First-principles data

compound & space group & system & theory & remark & result & observed \\
\hline
HgS & Pmmn & - & r2SCAN+rVV10 & - & bulk modulus 27 GPa & HgS (phase not stated): bulk modulus 68.6 GPa \\
1T-MnLi₂O₂ & - & - & r2SCAN+U & - & vibrational free energy (50 K) 70 meV/atom; vibrational free energy (100 K) 69 meV/atom; vibrational free energy (200 K) 63 meV/atom; vibrational free energy (298 K) 49 meV/atom; vibrational free energy (600 K) -27 meV/atom; vibrational free energy (1000 K) -184 meV/atom & - \\
CuPt-ordered InGaSb2 & R3m & - & r2SCAN+rVV10 & - & formation energy -0.18 eV per atom & - \\
Pt₂LaSb₂ & P4/nmm & - & DFT-r2SCAN & - & states at Fermi level with spin-orbit coupling 0.32 per eV per atom & - \\
CuSrSi₃ & I4mm & - & DFT-r2SCAN & - & mean Bader charge (Sr) 1.37 e; mean Bader charge (Cu) -0.44 e; mean Bader charge (Si) -0.31 e & - \\
MgSb₂F₁₂ & P1̄ & magnesium vacancy hopping, ion charge: 2, path: the easiest & r2SCAN+rVV10 on a learned potential's paths & - & migration barrier 1.80 eV & - \\
Co₄CaO₈ & C2/m & - & r2SCAN+U & - & mean Bader charge (Ca) 1.67 e; mean Bader charge (Co) 1.59 e; mean Bader charge (O) -1.00 e & - \\
Mg₂₂Li₂N₇F₂₅ & P4/mmm & - & r2SCAN+rVV10 & - & hole self-trapping energy 1.37 eV; depth of the self-trapped hole's level 2.75 eV & - \\
Pt5Ge & C2/m & - & DFT-r2SCAN & - & net magnetic moment 0.00 μB per atom & - \\
FeBaTeO₆ & P312 & - & r2SCAN+U & - & bulk modulus 93 GPa & - \\
V₂Co₂O₇ & P2₁/c & - & r2SCAN+U & - & bulk over shear modulus 2.15; longitudinal sound speed 6.43 km/s; transverse sound speed 3.45 km/s; mean sound speed 3.85 km/s; Debye temperature 505 K; minimum lattice thermal conductivity 1.4 W/(m K) & - \\
CuSrBaO₂Se & I4/mmm & - & OFR2 & - & density of states within about 0.4 eV of the Fermi level 0.331 states/eV per atom; energy of mixing from Ba2CuO2Se and Sr2CuO2Se in the P4/mmm structure 13.41 meV/atom & - \\
Rh₂Sc₅ & C2/c & - & DFT-r2SCAN & - & unscreened plasma energy of free electrons 1.61 eV; least unscreened plasma energy over polarisations 1.38 eV; lowest plasmon 12.21 eV; plasmonic quality −ε1/ε2 at 633 nm 0.05; sunlight absorbed by an opaque piece 46 %; daylight through a 10 nm film 31 % & - \\
Au₃Ni₄ & I4/mmm & - & DFT-r2SCAN & - & sizes of spin moments (with spin-orbit coupling, Ni) 0.76 μB & - \\
CrN6H18I7 & C2/m & - & r2SCAN+U+rVV10 & - & nearest neighbours (N–H) 1.02 Å; nearest neighbours (Cr–N) 2.07 Å; nearest neighbours (H–I) 2.55 Å; nearest neighbours (I–I) 2.84 Å & - \\
La6RuIrPt2 & R3 & - & DFT-r2SCAN & - & states at the Fermi level 0.67 per eV per atom & - \\
HfMgNa₂O₄ & P2/m & neutral oxygen vacancy defect (Vac_O), O-rich chemical potentials & DFT-r2SCAN & - & formation energy 7.08 eV & - \\
Cd₂PdSr & Cmcm & - & DFT-r2SCAN & - & formation energy -0.52 eV per atom & - \\
Ca₂PoI₂ & P3̄m1 & - & r2SCAN+rVV10 shifted to the HSE06 gap & - & refractive index at long wavelengths 2.19; electronic permittivity 4.79; refractive index at 589 nm 2.31; birefringence at long wavelengths 0.036; birefringence at 589 nm 0.058; Abbe number 12 & - \\
β1-AlCu₃ & - & - & DFT-PBEsol & - & density of states within about 0.4 eV of the Fermi level 0.268 states/eV per atom & - \\
FeCuPb₂Sr₂O₆ & Pnc2 & - & r2SCAN+U shifted to the HSE06 gap & - & calculated onset above band gap 0.43 eV; onset of direct absorption at 10 per μm 3.25 eV; direct absorption at 589 nm 0.00 per μm; efficiency of an ideal solar cell 0.5 μm thick by direct absorption 6.2 % & - \\
Cr5Pt3 & Cmmm & - & DFT-r2SCAN & - & magnetisation 0.34 T; spin polarisation at Fermi level 13 % & - \\
Zr3CoPtNiAl3 & P3 & neutral Zr-on-Al antisite, 27-atom cell, from the pure elements & DFT-HSE06 & doubtful: it includes the strain energy of another functional's geometry & formation energy 1.85 eV & - \\
Hg5Se4S & R3m & - & r2SCAN + SOC & The undoped crystal's own electrons and holes change the coefficient by 10 μV/K or more up to 10¹⁹ per cm³ at 300 K, up to 10²⁰ at 600 K and up to 10²⁰ at 900 K, and the second set's often at heavier doping and lower temperature too. Those values, of which some even have their sign reversed, hang on the overlap, and on giving electrons and holes the same relaxation time. r2SCAN can close a real gap & undoped Seebeck coefficient with scattering by density of states (300 K) -120 μV/K; undoped Seebeck coefficient with scattering by density of states (600 K) -96 μV/K; undoped Seebeck coefficient with scattering by density of states (900 K) -82 μV/K & - \\